Calculated properties

## CoIr2Zn in R3m
r2SCAN results
elastic constant (C11): 461 GPa
elastic constant (C12): 147 GPa
elastic constant (C13): 155 GPa
elastic constant (C33): 449 GPa
elastic constant (C44): 87.7 GPa
elastic constant (C14): -25.2 GPa

## BaNi4O8 in P-3m1
r2SCAN+U results
formation energy: -1.2 eV per atom

## BaBe2N2 in I4/mcm
r2SCAN results
strongest infrared line: 879 cm-1
strongest infrared line's intensity: 3176 km/mol
total infrared intensity: 5338 km/mol
highest polar longitudinal frequency: 1036 cm-1

## MgY2Al in Fm-3m
r2SCAN results
bulk modulus: 57 GPa

## Mn2AuS4 in Fd-3m
r2SCAN results
log moment slope with log volume: 0.84
hydrostatic bulk modulus: 86.3 GPa

## CdHfN2 in I41/amd
WC results
elastic Debye temperature: 422.7 K

## La3SbO3 in C2/m, missing O atom (v_O), site 4i at 0.31 0 0.59
HSE06 results
transition level above valence band (+1/0): 0.68 eV
transition level below conduction band (+1/0): 0.62 eV
transition level above valence band (0/-1): 0.76 eV
transition level below conduction band (0/-1): 0.54 eV
transition level above valence band (-1/-2): 1.14 eV
transition level below conduction band (-1/-2): 0.16 eV

## IrRhCuSi in F-43m
PET-MAD-S 1.6 (machine-learned potential) results
lowest optical phonon at the zone centre (negative if imaginary): 170.7 cm⁻¹